Sr5In4 (space group C2/m) / r²SCAN / total spin moment: 0.00 μB per formula unit
HfCrSn2 (space group Immm) / r²SCAN (remark: the magnetic order is undecided) / total spin moment: 1.2 μB per formula unit